PtAgCu2(110) (No. 123), 3.9 Å slab | EV93 (remark: doubtful) | work function 4.34 eV
CrTaN2(21-30) (No. 194) | GGA-PBEsol | work function 4.30 eV
CuIrTe4(001) (No. 14) | r²SCAN+rVV10 | work function 4.71 eV
Ba7Bi3O2(001) (No. 139), Ba2O-terminated, with Bi beneath | r²SCAN+rVV10 | work function 3.04 eV
D019 MoCo3 (P63/mmc), (0001) surface, 8.1 Å film | GGA-PBEsol | work function 5.17 eV
IrSbAs (P21/c), (001) surface, 11.7 Å film | HISS | work function 4.83 eV
YRu3B2 (P6/mmm), (0001) surface, ending in YB2 over 3 Ru | r²SCAN | work function 2.01 eV
ZrTiAl(11-24) (No. 194) | r²SCAN | work function 3.86 eV
HoPt2Si(010) (No. 62), terminated by half a layer of Pt, with Pt beneath | r²SCAN | work function 4.56 eV
Fe3Ir(100) (No. 225), terminated by half a layer of Fe, with FeIr beneath | r²SCAN | work function 3.71 eV
Ni3Be2Si (P-3m1), (10-11) surface, no spin | r²SCAN+rVV10 | work function 4.71 eV
LaAs2 (P21/c), (102) surface, ending in LaAs2 over LaAs2 | r²SCAN+rVV10 | work function 3.30 eV
WMo2Tc3Al(110) (No. 129) | r²SCAN | work function 4.69 eV
Ba4YCo3O12 (C2/m), (110) surface, ending in Ba over O | r²SCAN | work function 3.92 eV
Ta4GaB(332) (No. 125) | r²SCAN | work function 4.40 eV
TbV4Fe8(100) (No. 139), V-terminated, with Fe beneath | r²SCAN | work function 4.26 eV
CaMg3Cu3(0001) (No. 176), 4.2 Å slab | SG4 | work function 2.78 eV
FeCoB(021) (No. 69) | r²SCAN | work function 4.58 eV
Cu3SnO4(001) (No. 8), terminated by half a layer of Cu, with 2 O beneath | r²SCAN | work function 5.32 eV
Ta2Fe6C(100) (No. 139) | r²SCAN | work function 4.75 eV
Y2Cu2Ga (Immm), (100) surface, 4.1 Å film | HSE06 (remark: doubtful) | work function 3.11 eV
ScCoPtGa (F-43m), (110) surface, 8.7 Å film | r²SCAN (remark: doubtful) | work function 3.93 eV
K2AgAu(100) (No. 63) | r²SCAN | work function 1.87 eV
YScMn2CSi2(010) (No. 8), 5.5 Å slab | r²SCAN+rVV10 | work function 3.98 eV
Zr3TaSi2(110) (No. 42), 9.0 Å slab | HSE06 | work function 3.56 eV
Fe2Pt3Al(10-1) (No. 11) | r²SCAN | work function 4.60 eV
LaNi2As2(112) (No. 129), non-spin-polarized | r²SCAN | work function 3.87 eV
Ca9Ge3N2(10-10) (No. 164), terminated by half a layer of CaGe, with 2 Ca beneath | r²SCAN | work function 3.12 eV
Zr5As3O(10-12) (No. 193) | GGA-PBEsol | work function 3.51 eV
AgIn8(100) (No. 139), 19.6 Å slab | HSE06 | work function 3.89 eV
Ta2Ru3Al(101) (No. 123), 11.8 Å slab | GGA-PBEsol | work function 3.90 eV
Fe5CoAl6(010) (No. 10), terminated by 3 Al, with Fe2Co beneath | r²SCAN | work function 3.31 eV